DFT results

Formula & Space group & System & Method & Remark & Result \\
\hline
KCuO2(110) [Cmcm] deposited on BaPdS2(110) [Cmcm] & - & - & r²SCAN+rVV10 with HSE06 band edges & - & valence offset (film less substrate) -1.54 eV; conduction offset (film less substrate) 0.21 eV \\
cubic Laves phase Pt2Ca & - & - & r2SCAN meta-GGA & - & density 12.76 g/cm³; energy above competing phases -99 meV/atom; cohesive energy 5.51 eV/atom; states at Fermi level 0.68 per eV per atom \\
MoZrGe & Pnma, no. 62 & - & r2SCAN meta-GGA & - & bulk modulus 179 GPa \\
WHfBaN4 & P21/m, no. 11 & - & r2SCAN meta-GGA & - & gap slope with pressure -0.4 meV/GPa; calculated gap slope with log volume 0.03 eV; hydrostatic bulk modulus 73.1 GPa \\
TaKCs2Po4 & I-42m, no. 121 & - & r²SCAN+rVV10 & - & nearest neighbours (Ta–Po) 2.71 Å; nearest neighbours (K–Po) 3.49 Å; nearest neighbours (Cs–Po) 3.78 Å \\
ordered ZnS0.25Se0.5Te0.25 & P-4m2, no. 115 & - & PET-OMat-S (machine-learned potential) & - & volume 24.1 Å³/atom \\
Bi6HfO16P2 & C2, no. 5 & oxygen vacancy (VO), site 2b at 0 0.76 0.5 & HSE06 hybrid DFT & further charges may be stable & transition level above valence band (+2/0) 2.80 eV; transition level below conduction band (+2/0) 1.32 eV \\
TaS4 & C2/c, no. 15 & - & r²SCAN + SOC & The undoped crystal's own electrons and holes change the coefficient by 10 μV/K or more up to 10¹⁸ per cm³ at 600 K and up to 10¹⁹ at 900 K, and the second set's often at heavier doping and lower temperature too. Those values hang on the gap, and on giving electrons and holes the same relaxation time. r2SCAN usually makes a gap too narrow. HSE06 gives these bands a gap of 1.29 eV & undoped Seebeck coefficient with scattering by density of states (600 K) -260 μV/K; undoped Seebeck coefficient with scattering by density of states (900 K) -83 μV/K \\